Calculated properties

Within r2SCAN, Sb in place of Si at the interface of Ti5Si3(0001) on Si(111) (0.65×10¹⁴ per cm²) (remark: an idealized interface; this method failed its lab check) is found to have a change in n-type Schottky barrier height (doped − undoped) of -0.06 eV.
FeOsO4 (I41md, no. 109) was studied in r²SCAN+U shifted to the HSE06 gap, where its theoretical blueshift of the absorption onset from the bandgap equals 0.23 eV, its E_onset (direct absorption, α = 10/μm) equals 2.03 eV, its α_direct at λ = 589 nm equals 15 per μm and its ideal PCE at 0.5 μm absorber thickness (direct transitions only) equals 26.2 %.
Within r²SCAN+rVV10, C13H15NO4 (P-1, no. 2) is found to have an enthalpy of formation of -0.2 eV atom⁻¹.
YWN3 (Cmcm, no. 63) was studied in r2SCAN, where its single-crystal elastic constant C44 equals 53.0 GPa, its single-crystal elastic constant C55 equals 81.5 GPa and its single-crystal elastic constant C66 equals 74.0 GPa.
Within r2SCAN, La2MnFe2 (C2/m) is found to have a single-crystal elastic constant C44 of 29.8 GPa, a single-crystal elastic constant C55 of 20.2 GPa, a single-crystal elastic constant C66 of 18.2 GPa, a single-crystal elastic constant C15 of 2.6 GPa, a single-crystal elastic constant C25 of -3.0 GPa and a single-crystal elastic constant C35 of 8.3 GPa.
Within r²SCAN+U, NaTiP2O7 (P21/c) is found to have a ΔE_hull of 0.0 meV atom⁻¹ and a crystal density of 3.05 g/cm3.
Within r²SCAN+rVV10, Zr2Te4O11Br2 (P-1, no. 2) is found to have a ΔE_hull of 0.0 meV atom⁻¹, a cohesion energy of 4.87 eV atom⁻¹, a crystal density of 5.16 g/cm3 and a DFT+SOC formation energy of -1.893 eV atom⁻¹.
TaN(10-10) [P-62m] on a Nb5Si3(101) [I4/mcm] substrate was studied in r²SCAN+rVV10, where its work of separation W_sep equals 4.95 J m⁻², its shortest film–substrate distance equals 2.12 Å and its contact potential difference (CPD) equals -0.116 eV.